ZrGa2Al3, (001) film, about 12 Å thick (on the ordered crystal's own axes), with In for the outermost Al by LDA => work function 4.0 eV
Y3RuGe2 (Pnma), (201) surface by r2SCAN => work function 3.6 eV
Th2NiC2(110) surface (I4/mmm, no. 139), without spin polarization by r2SCAN => work function 2.9 eV
La5Rh3Se2(10-13) surface (P-3m1, no. 164) by r2SCAN => work function 2.9 eV
rock-salt vanadium monohydride(110) surface by r2SCAN => work function 4.2 eV
MnFe8(332) surface (I4/mmm, no. 139) by r2SCAN => work function 4.1 eV
Mg3Hf2(11-20) surface (R-3m, no. 166), 9.5 Å thick by MS0 => work function 3.4 eV
Ti7WRu6(11-20) surface (R-3, no. 148) by r2SCAN => work function 4.0 eV
Mg2RhZn(110) surface (Cmcm, no. 63), top layer Mg, then Rh by r2SCAN => work function 3.5 eV
Ca2PdAuAs2(10-10) surface (P-6m2, no. 187), top layer 2 Ca, then AuAs by r2SCAN => work function 2.9 eV
niobium gallium carbide (Nb2GaC) (R3m, no. 160), (0001) surface plane, top layer Ga, then Nb and C by r2SCAN => work function 4.3 eV
Hf2ZrIrN(011) surface (Cmcm, no. 63) by r2SCAN => work function 3.7 eV
Zr5Ni4Al(110) surface (P4/m, no. 83), top layer Zr, then Ni by r2SCAN => work function 3.5 eV
Ti3Te5(01-1) surface (P-1, no. 2), top layer a half-occupied layer of Ti, then 5 Te, Ti and 3 Ti by r²SCAN+rVV10 => work function 4.3 eV
Sc3ZrO6 (P21/m), (100) surface, ending in Sc over O by r2SCAN => work function 3.8 eV